Simulation summary

Within r2SCAN, monoclinic Ba₂KMo₂O₁₂Re [C2/c, #15] is found to have a unit cell volume (Z = 4) of 1207 Å³.

rhombohedral GaNi₄Si₇ [R3m, #160] was studied in r2SCAN, where its unit cell volume (hexagonal axes) equals 472.7 Å³ and its number of atoms in the cell equals 36.

Within r2SCAN, monoclinic AgAuIn₂ [Pm, #6] is found to have a unit cell volume of 84.14 Å³ and a number of atoms in the cell of 4.

Within HSE06+D3, trigonal GaSiTe₃ [P3̄1m, #162] is found to have a unit cell volume of 271.5 Å³ and a number of formula units Z of 2.

Within r2SCAN+D4, monoclinic C₈H₆S₂ [P2₁/c, #14] is found to have a unit cell volume (Z = 2) of 369.5 Å³.

Within r2SCAN, orthorhombic O₄SnV [Pmc2₁, #26] is found to have a unit cell volume (12 atoms) of 144.8 Å³ and a volume per atom of 12.07 Å³.

tetragonal Au₂BaO₄ [I4₁/a, #88] was studied in r2SCAN, where its unit cell volume (28 atoms) equals 430.1 Å³ and its volume per atom equals 15.36 Å³.

SnO2 [R32] was studied in rigid-ion Morse (force field), where its unit cell volume (hexagonal axes, Z = 9) equals 783.7 Å³.